Formula, Space group, System, Method, Remark, ΔE_sub [eV]
Nb2W2S5Se3, P3m1, "Bi substituting for Se (site 2 of 3), 1 in 9", PET-OMAD-S (machine-learned potential), doubtful: it includes the strain energy of another functional's geometry, 1.44
hexagonal MoVS4, P-6m2, "point defect Cl(S) (next to 3 Mo), 1 in 16", DFT (LDA), doubtful: it includes the strain energy of another functional's geometry, 0.17
zinc-blende InAs, F-43m, "Pb substituting for In, 1 in 16", r2SCAN+rVV10, doubtful: it includes the strain energy of another functional's geometry, 1.42
hexagonal Ti2Ga, P63/mmc, "point defect Ge(Ga), 1 in 12", DFT-r2SCAN, -, -0.53